As measured, Ti2O3 (R-3c) has a density of 4.56 g/cm³. r²SCAN+U predicts that Ti2O3 (Cm, no. 8) has a distance to the convex hull of 34 meV per atom and a ρ_calc of 4.32 g/cm^3. r²SCAN+rVV10 gives Ba2Mg2As2O (P63/mmc, no. 194) a distance to the convex hull of 67 meV per atom, a cohesive energy of 4.14 eV atom⁻¹ and a ρ_calc of 4.69 g/cm^3. r²SCAN+U predicts that InVBr2F (P4/mmm, no. 123) has a distance to the convex hull of 96 meV per atom and a ρ_calc of 4.81 g/cm^3. r²SCAN+rVV10 predicts that NaPbIn2Br6 (R3) has a distance to the convex hull of 106 meV per atom, a cohesive energy of 2.84 eV atom⁻¹, a ρ_calc of 4.60 g/cm^3 and a formation energy with SOC of -0.967 eV atom⁻¹. r²SCAN+rVV10 gives CsRb4I5 (Immm) a distance to the convex hull of 11 meV per atom, a cohesive energy of 2.85 eV atom⁻¹, a ρ_calc of 3.66 g/cm^3 and a formation energy with SOC of -1.704 eV atom⁻¹. r2SCAN predicts that CdRuO4 (P2/c) has a distance to the convex hull of 77 meV per atom, a cohesive energy of 4.16 eV atom⁻¹ and a ρ_calc of 6.24 g/cm^3. r²SCAN+U predicts that MgFeGe2O6 (P21/c) has a distance to the convex hull of 18 meV per atom and a ρ_calc of 4.61 g/cm^3. r2SCAN predicts that Sr10O(PO4)6 (P3) has a distance to the convex hull of 14 meV per atom, a cohesive energy of 5.80 eV atom⁻¹ and a ρ_calc of 4.06 g/cm^3. r²SCAN+rVV10 gives Cs2SnGeI6 (Fm-3m, no. 225) a distance to the convex hull of 16 meV per atom, a cohesive energy of 2.77 eV atom⁻¹, a ρ_calc of 4.65 g/cm^3 and a formation energy with SOC of -0.971 eV atom⁻¹. In the lab, SrO2 (tetragonal, I4/mmm) shows a density of 4.78 g/cm³ (298 K). r2SCAN predicts that SrO2 (Pnma, no. 62) has a distance to the convex hull of 23 meV per atom, a cohesive energy of 4.57 eV atom⁻¹ and a ρ_calc of 4.36 g/cm^3. r²SCAN+rVV10 predicts that Rb2CuScBr6 (Fm-3m) has a distance to the convex hull of 36 meV per atom, a cohesive energy of 3.54 eV atom⁻¹ and a ρ_calc of 4.30 g/cm^3. r2SCAN predicts that Rb3Y3PtO8 (R-3m, no. 166) has a distance to the convex hull of 44 meV per atom, a cohesive energy of 5.37 eV atom⁻¹, a ρ_calc of 5.43 g/cm^3 and a formation energy with SOC of -2.513 eV atom⁻¹. r²SCAN+rVV10 gives C12H20BPSi (P21, no. 4) a distance to the convex hull of 135 meV per atom, a cohesive energy of 4.49 eV atom⁻¹ and a ρ_calc of 1.24 g/cm^3. r²SCAN+rVV10 predicts that ordered CdTe0.8S0.2 (R3m, no. 160) has a distance to the convex hull of 31 meV per atom, a cohesive energy of 2.51 eV atom⁻¹, a ρ_calc of 5.63 g/cm^3 and a formation energy with SOC of -0.533 eV atom⁻¹. r²SCAN+rVV10 gives C19H14FeNO3Re (P-1, no. 2) a distance to the convex hull of 256 meV per atom, a cohesive energy of 5.36 eV atom⁻¹, a ρ_calc of 2.27 g/cm^3 and a formation energy with SOC of -0.085 eV atom⁻¹. r2SCAN gives CsPaPuO6 (Imma, no. 74) a distance to the convex hull of 54 meV per atom, a cohesive energy of 6.07 eV atom⁻¹, a ρ_calc of 6.66 g/cm^3 and a formation energy with SOC of -3.097 eV atom⁻¹. r2SCAN gives BaRh4S8 (C2/m) a distance to the convex hull of 0.0 meV per atom, a cohesive energy of 4.55 eV atom⁻¹ and a ρ_calc of 5.63 g/cm^3. r²SCAN+rVV10 predicts that Cd2Br3F (C2/m, no. 12) has a distance to the convex hull of 49 meV per atom, a cohesive energy of 2.70 eV atom⁻¹ and a ρ_calc of 4.77 g/cm^3. Measurements on CsMnCrF6 (cubic, Fd-3m) find a density of 4.08 g/cm³ (pycnometry). r²SCAN+U predicts that CsMnCrF6 (P312, no. 149) has a distance to the convex hull of 38 meV per atom and a ρ_calc of 3.52 g/cm^3. r²SCAN+rVV10 predicts that Rb2NpI5Cl (I4mm, no. 107) has a distance to the convex hull of 27 meV per atom, a cohesive energy of 3.25 eV atom⁻¹ and a ρ_calc of 4.68 g/cm^3. r2SCAN gives LiTlS2 (I-42d) a distance to the convex hull of 0.0 meV per atom, a cohesive energy of 3.15 eV atom⁻¹, a ρ_calc of 4.81 g/cm^3 and a formation energy with SOC of -0.756 eV atom⁻¹. r²SCAN+rVV10 predicts that Cs2Li2CeS4 (C2/m, no. 12) has a distance to the convex hull of 0.0 meV per atom, a cohesive energy of 4.14 eV atom⁻¹ and a ρ_calc of 3.88 g/cm^3. r²SCAN+rVV10 gives Na2In3GaBr6 (C2/m, no. 12) a distance to the convex hull of 82 meV per atom, a cohesive energy of 2.84 eV atom⁻¹ and a ρ_calc of 4.21 g/cm^3. r2SCAN gives InRhPuO6 (P-31c, no. 163) a distance to the convex hull of 99 meV per atom, a cohesive energy of 5.05 eV atom⁻¹, a ρ_calc of 8.30 g/cm^3 and a formation energy with SOC of -1.962 eV atom⁻¹.